compound  symmetry  theory  remark  result
AlPSe3  C2/m  r2SCAN+D3(BJ)  -  mean distance from Se to its 2 nearest neighbours 2.401 Å
amorphous Si72H28 at 2.260 g/cm³  -  r2SCAN+rVV10  a learned potential made the glass; this method failed its lab check; its conductivities tend to be low  Allen-Feldman thermal conductivity (100 K) 0.368 W/(m K); Allen-Feldman thermal conductivity (150 K) 0.475 W/(m K); Allen-Feldman thermal conductivity (200 K) 0.540 W/(m K); Allen-Feldman thermal conductivity (250 K) 0.582 W/(m K); Allen-Feldman thermal conductivity (400 K) 0.641 W/(m K); Allen-Feldman thermal conductivity (500 K) 0.658 W/(m K)
SrRuO3  R-3c  hybrid DFT (HSE06)  -  calculated gap of one spin 1.75 eV
LiTiRuAs  F-43m  DFT (PBEsol)  without LO-TO splitting  top optical phonon 431 cm⁻¹